First-principles data

We ran DFT-PBEsol on ThRu3 intermetallic (space group Cmcm, no. 63) and found that its conventional cell volume is 556.2 Å³ and its number of formula units Z is 8.